Computed values

[r2SCAN+rVV10] BaHfBi2 (space group R-3m): energy above hull (E_hull) = 13 meV per atom, cohesive energy = 4.18 eV per atom, Fermi-level density of states = 0.18 per eV per atom, bare Sommerfeld coefficient = 1.68 mJ/(mol K²), theoretical density = 9.05 g/cm^3, SOC-corrected formation energy = -0.678 eV per atom
[r2SCAN] Ba5CmO6 (space group C2/m): energy above hull (E_hull) = 15 meV per atom, cohesive energy = 5.38 eV per atom, Fermi-level density of states = 0.18 per eV per atom, bare Sommerfeld coefficient = 0.51 ×10⁻⁴ k_B/K per atom, theoretical density = 7.14 g/cm^3, net magnetic moment = 0.00 μB per formula unit
[r2SCAN] Sc3Mg2Ag3 (space group Immm): energy above hull (E_hull) = 26 meV per atom, cohesive energy = 3.20 eV per atom, Fermi-level density of states = 0.65 per eV per atom, bare Sommerfeld coefficient = 12.24 mJ/(mol K²), theoretical density = 5.13 g/cm^3
[r2SCAN] LaCo6Ga12 (space group R-3m): energy above hull (E_hull) = 100 meV per atom, cohesive energy = 3.69 eV per atom, Fermi-level density of states = 0.39 per eV per atom, bare Sommerfeld coefficient = 17.7 mJ/(mol K²), theoretical density = 7.72 g/cm^3
[r2SCAN] Sr6Au2O (space group P21/c): energy above hull (E_hull) = 50 meV per atom, cohesive energy = 3.28 eV per atom, Fermi-level density of states = 0.64 per eV per atom, bare Sommerfeld coefficient = 13.50 mJ/(mol K²), theoretical density = 5.20 g/cm^3, SOC-corrected formation energy = -1.017 eV per atom
[r2SCAN+rVV10] RaSrAs6 (space group Cm): energy above hull (E_hull) = 24 meV per atom, cohesive energy = 3.46 eV per atom, Fermi-level density of states = 0.06 per eV per atom, bare Sommerfeld coefficient = 1.04 mJ/(mol K²), theoretical density = 5.83 g/cm^3, SOC-corrected formation energy = -0.713 eV per atom
[r2SCAN] MgPdPt14 (space group P4/mmm): energy above hull (E_hull) = 15 meV per atom, cohesive energy = 5.50 eV per atom, Fermi-level density of states = 1.47 per eV per atom, bare Sommerfeld coefficient = 55.4 mJ/(mol K²), theoretical density = 19.51 g/cm^3, SOC-corrected formation energy = -0.160 eV per atom
[r2SCAN+rVV10] La2PtTe (space group R3m): energy above hull (E_hull) = 75 meV per atom, cohesive energy = 5.74 eV per atom, Fermi-level density of states = 0.29 per eV per atom, bare Sommerfeld coefficient = 2.72 mJ/(mol K²), theoretical density = 8.00 g/cm^3, SOC-corrected formation energy = -1.445 eV per atom
[r2SCAN] Sc3Ni4Ge2Si2 (space group Immm): energy above hull (E_hull) = 0.0 meV per atom, cohesive energy = 5.20 eV per atom, Fermi-level density of states = 0.41 per eV per atom, bare Sommerfeld coefficient = 10.7 mJ/(mol K²), theoretical density = 5.97 g/cm^3
[r2SCAN] LaPtIn2 (space group Cmcm): energy above hull (E_hull) = 4 meV per atom, cohesive energy = 4.50 eV per atom, Fermi-level density of states = 0.67 per eV per atom, bare Sommerfeld coefficient = 6.28 mJ/(mol K²), theoretical density = 9.84 g/cm^3, SOC-corrected formation energy = -0.890 eV per atom
[r2SCAN] Ti4GaC2Bi (space group P-6m2): energy above hull (E_hull) = 66 meV per atom, cohesive energy = 5.58 eV per atom, Fermi-level density of states = 0.39 per eV per atom, bare Sommerfeld coefficient = 7.36 mJ/(mol K²), theoretical density = 6.96 g/cm^3, SOC-corrected formation energy = -0.687 eV per atom
[r2SCAN] NbV2As3 (space group Pmc21): energy above hull (E_hull) = 57 meV per atom, cohesive energy = 4.71 eV per atom, Fermi-level density of states = 0.18 per eV per atom, bare Sommerfeld coefficient = 2.52 mJ/(mol K²), theoretical density = 7.07 g/cm^3
[r2SCAN] Mg3Ag4In2 (space group P-3m1): energy above hull (E_hull) = 20 meV per atom, cohesive energy = 2.53 eV per atom, Fermi-level density of states = 0.20 per eV per atom, bare Sommerfeld coefficient = 4.32 mJ/(mol K²), theoretical density = 7.15 g/cm^3
[r2SCAN] Sr2Ca5Ni2 (space group Cmce): energy above hull (E_hull) = 57 meV per atom, cohesive energy = 2.59 eV per atom, Fermi-level density of states = 0.64 per eV per atom, bare Sommerfeld coefficient = 13.59 mJ/(mol K²), theoretical density = 2.57 g/cm^3
[r2SCAN] LaPd4Au (space group Cmmm): energy above hull (E_hull) = 0.0 meV per atom, cohesive energy = 4.60 eV per atom, Fermi-level density of states = 0.47 per eV per atom, bare Sommerfeld coefficient = 6.60 mJ/(mol K²), theoretical density = 11.13 g/cm^3, SOC-corrected formation energy = -0.649 eV per atom
[r2SCAN] TaNb2Mo5 (space group I4/mmm): energy above hull (E_hull) = 20 meV per atom, cohesive energy = 6.25 eV per atom, Fermi-level density of states = 0.52 per eV per atom, bare Sommerfeld coefficient = 9.84 mJ/(mol K²), theoretical density = 10.72 g/cm^3, SOC-corrected formation energy = -0.130 eV per atom
[r2SCAN+U] Sr3Nb2MoO9 (space group P-3m1): energy above hull (E_hull) = 52 meV per atom, Fermi-level density of states = 0.14 per eV per atom, bare Sommerfeld coefficient = 5.1 mJ/(mol K²), theoretical density = 5.76 g/cm^3
[r2SCAN] HfRh5Ge (space group P4/mmm): energy above hull (E_hull) = 78 meV per atom, cohesive energy = 5.92 eV per atom, Fermi-level density of states = 0.72 per eV per atom, bare Sommerfeld coefficient = 11.83 mJ/(mol K²), theoretical density = 11.91 g/cm^3, SOC-corrected formation energy = -0.568 eV per atom
[r2SCAN] Gd2HgC2 (space group C2/c): energy above hull (E_hull) = 0.0 meV per atom, cohesive energy = 5.18 eV per atom, Fermi-level density of states = 0.21 per eV per atom, bare Sommerfeld coefficient = 2.45 mJ/(mol K²), theoretical density = 9.23 g/cm^3, SOC-corrected formation energy = -0.450 eV per atom
[r2SCAN+rVV10] LiSc3I8 (space group R-3m): energy above hull (E_hull) = 1 meV per atom, cohesive energy = 3.53 eV per atom, Fermi-level density of states = 0.26 per eV per atom, bare Sommerfeld coefficient = 7.3 mJ/(mol K²), theoretical density = 4.70 g/cm^3, SOC-corrected formation energy = -1.356 eV per atom
[r2SCAN] MoPdPt (space group Pmmm): energy above hull (E_hull) = 8 meV per atom, cohesive energy = 5.39 eV per atom, Fermi-level density of states = 0.61 per eV per atom, bare Sommerfeld coefficient = 4.35 mJ/(mol K²), theoretical density = 14.72 g/cm^3, SOC-corrected formation energy = -0.242 eV per atom
[r2SCAN] CoRh2PtAl4 (space group R-3m): energy above hull (E_hull) = 38 meV per atom, cohesive energy = 5.41 eV per atom, Fermi-level density of states = 0.22 per eV per atom, bare Sommerfeld coefficient = 4.08 mJ/(mol K²), theoretical density = 8.94 g/cm^3, SOC-corrected formation energy = -0.949 eV per atom
[r2SCAN] Zr3Cu4Ge2 (space group P-62m): energy above hull (E_hull) = 0.0 meV per atom, cohesive energy = 5.02 eV per atom, Fermi-level density of states = 0.36 per eV per atom, bare Sommerfeld coefficient = 7.65 mJ/(mol K²), theoretical density = 7.85 g/cm^3
[r2SCAN] Y3Ni3Ga8 (space group Cm): energy above hull (E_hull) = 62 meV per atom, cohesive energy = 4.10 eV per atom, Fermi-level density of states = 0.44 per eV per atom, bare Sommerfeld coefficient = 14.6 mJ/(mol K²), theoretical density = 6.91 g/cm^3